Calculated properties

At the AM05 level, TiHfSb [I4mm] shows an electronic density of states near the Fermi level (within about 0.2 eV) of 1.029 states/eV per atom, a mean magnitude of the group velocity on the Fermi surface of 2.329 10⁵ m/s, a Drude ħω_p (rms average over x, y and z) of 3.037 eV, a ħω_p,ab of 2.619 eV, an ωp ∥ c of 3.734 eV and a ρ0λ averaged over transport directions of 14.37 10⁻¹⁶ Ω m². According to r²SCAN, Cr2Si [I4/mmm] has a total magnetic moment per atom of 0.00 μB per atom. According to r²SCAN, Y2RhPt5 [Pbam] has an ε″ (interband, 3 eV) of 17 and an ε″ (interband, 5 eV) of 12. At the HSE06 level, a pair made of calcium replacing zirconium and an oxygen monovacancy (Ca_{Zr}–V_{O}) in m-zirconia (remark: the host may rearrange around Ca_Zr–v_O(+2); a lower state of Ca_Zr–v_O(+2) may be missing) shows a net magnetic moment of the defect with charge +2 of 0 Bohr magnetons. According to PET-OMat-S+D3(BJ) (machine-learned potential), a sheet of ordered In0.375Ga0.625Se0.5S0.5 [Pm] (1L) has an energy of cleavage of 0.29 J m⁻². According to r2SCAN shifted to the HSE06 gap, Sr(BrO3)2·H2O [C2/c] has a long-wavelength index of refraction of 1.77, an ion-clamped dielectric constant of 3.13, a refractive index at 589 nm of 1.80, a birefringence Δn at long wavelengths of 0.124, a Δn(589 nm) of 0.133 and an Abbe value of 41. According to HSE06, the (001) surface of Mg8Ga [I4/mmm] (thickness t = 4.4 Å) (remark: doubtful: it includes the strain energy of another functional's geometry) has a specific surface energy of 0.74 J m⁻². At the r²SCAN level, SrAg2PbGe [Imm2] (in the SrAg2GaGe lattice) shows a wavenumber of the lowest-lying optical phonon at the Brillouin zone centre (negative if imaginary) of 50.24 cm^-1.